When Ca2HfZrSb4 (P2/m) is calculated with r2SCAN meta-GGA, the unit-cell volume is 225.6 Å³, the number of formula units Z is 1 and the volume per atom is 28.20 Å³. When Sn2MgCaSb4 (R-3m, rhombohedral) is calculated with r2SCAN+rVV10, the unit-cell volume (hexagonal axes, 24 atoms) is 686.2 Å³. When Ga2ZnCuIr4 (P4/mmm, tetragonal) is calculated with r2SCAN meta-GGA, the unit-cell volume (Z = 1) is 108.2 Å³. We ran r2SCAN meta-GGA on Ba2OSe (R-3m, rhombohedral) and found that its unit-cell volume (hexagonal axes, Z = 3) is 336.6 Å³ and its volume per atom is 28.05 Å³. We ran DFT (PBEsol) on ReLi2S3 (R-3c, rhombohedral) and found that its unit-cell volume (hexagonal axes) is 514.5 Å³, its number of atoms in the cell is 36 and its volume per atom is 14.29 Å³. We ran r2SCAN+U on HgCu15NdSr39O64 (P1, triclinic) and found that its unit-cell volume (Z = 1) is 1711 Å³. When GdMg6Ca (P-6m2, hexagonal) is calculated with r2SCAN meta-GGA, the unit-cell volume (8 atoms) is 208.4 Å³. We ran r2SCAN meta-GGA on Ga35NiN36 (P3m1, trigonal) and found that its unit-cell volume is 817.9 Å³ and its number of atoms in the cell is 72. We ran DFT (PBEsol) on PbSb2SnO6 (R3) and found that its unit-cell volume (hexagonal axes) is 560.6 Å³ and its number of formula units Z is 3. We ran DFT (PBEsol) on WIr (P4/nmm) and found that its unit-cell volume is 59.57 Å³ and its number of atoms in the cell is 4. We ran r2SCAN meta-GGA on SrBaNF (R3m, rhombohedral) and found that its unit-cell volume (hexagonal axes) is 249.8 Å³, its number of atoms in the cell is 12 and its volume per atom is 20.82 Å³. We ran PET-MAD-S 1.6 (machine-learned potential) on CsCl-type caesium auride and found that its unit-cell volume is 77.05 Å³, its number of atoms in the cell is 2 and its volume per atom is 38.53 Å³. We ran AM05 on MgCa (Pm-3m, cubic) and found that its unit-cell volume (Z = 1) is 61.08 Å³ and its volume per atom is 30.54 Å³. We ran r2SCAN meta-GGA on HgCa2O2Cl2 (C2/m, monoclinic) and found that its unit-cell volume is 290.5 Å³, its number of atoms in the cell is 14 and its volume per atom is 20.75 Å³. When indium monoantimonide (InSb) (P21/m, monoclinic) is calculated with DFT (PBEsol), the unit-cell volume is 108.1 Å³, the number of atoms in the cell is 4 and the volume per atom is 27.01 Å³. When elemental silicon (Si) (P63/mmc, hexagonal) is calculated with DFT (PBEsol), the unit-cell volume (4 atoms) is 56.17 Å³.